{"formula": "ScCu4Cd", "sg": "F-43m", "case": "(110) biaxial strain, ε_∥ = +2.4%, ε_⊥ = 0", "xc": "GGA-PBEsol", "lowest zone-center optical phonon frequency (negative if imaginary) [cm⁻¹]": 104.2}
{"formula": "Cs2SrFeO6", "sg": "Fm-3m", "xc": "r2SCAN meta-GGA", "remark": "not the ground state; doubtful", "lowest zone-center optical phonon frequency (negative if imaginary) [cm⁻¹]": -1188}
{"formula": "CoNbO3", "sg": "R-3", "xc": "r2SCAN meta-GGA", "lowest zone-center optical phonon frequency (negative if imaginary) [cm⁻¹]": 126.3}
{"formula": "InZn2", "sg": "C2/m", "xc": "DFT-LDA", "lowest zone-center optical phonon frequency (negative if imaginary) [cm⁻¹]": 25.32}
{"formula": "Fe2Co2Pd3", "sg": "R3m", "xc": "MACE-MPA-0 (machine-learned potential)", "lowest zone-center optical phonon frequency (negative if imaginary) [cm⁻¹]": 49.10}
{"formula": "Zr6Al3CN2", "sg": "C2/m", "xc": "HSE12s", "lowest zone-center optical phonon frequency (negative if imaginary) [cm⁻¹]": 128.2}
{"formula": "ordered Hg0.2Cd0.8Se0.2Te0.8", "sg": "R3m", "case": "(0001) biaxial strain, ε_∥ = +1.5%, ε_⊥ = 0", "xc": "GGA-PBEsol", "lowest zone-center optical phonon frequency (negative if imaginary) [cm⁻¹]": 18.94}
{"formula": "Pd3PtPb4", "sg": "Pm", "case": "cell parameters taken from Pd3PtSn4", "xc": "GGA-PBEsol", "lowest zone-center optical phonon frequency (negative if imaginary) [cm⁻¹]": 57.14}
{"formula": "rutile-type RuO2", "case": "+1.5% isotropic strain within the (110) plane", "xc": "HSE06 hybrid DFT", "lowest zone-center optical phonon frequency (negative if imaginary) [cm⁻¹]": 214.2}
{"formula": "Ba2IrO4", "sg": "I4/mmm", "xc": "r2SCAN meta-GGA", "lowest zone-center optical phonon frequency (negative if imaginary) [cm⁻¹]": 95.93}
{"formula": "InAl4Sb5", "sg": "I-4", "xc": "DFT-LDA", "lowest zone-center optical phonon frequency (negative if imaginary) [cm⁻¹]": 66.60}
{"formula": "Au3SF2", "sg": "Immm", "case": "uniaxial strain ε = +1.6% along [100]", "xc": "r2SCAN+D3(BJ)", "lowest zone-center optical phonon frequency (negative if imaginary) [cm⁻¹]": -86.07}
{"formula": "BaMgPd2Cd2", "sg": "P-3m1", "xc": "PET-OMAD-S (machine-learned potential)", "lowest zone-center optical phonon frequency (negative if imaginary) [cm⁻¹]": 30.10}
{"formula": "K2AgI2Br", "sg": "Immm", "xc": "GGA-PBEsol", "lowest zone-center optical phonon frequency (negative if imaginary) [cm⁻¹]": -58.03, "mean electronic dielectric constant ε_∞": 3.717, "directionally averaged long-wavelength refractive index": 1.928}
{"formula": "H3S2", "sg": "P1", "xc": "rVV10", "lowest zone-center optical phonon frequency (negative if imaginary) [cm⁻¹]": 48.24}
{"formula": "HgIn2Se2", "sg": "R-3m", "xc": "GGA-PBEsol", "remark": "doubtful: it relaxed to a cell whose proportions differ from the given one's by over 8%", "lowest zone-center optical phonon frequency (negative if imaginary) [cm⁻¹]": 17.23}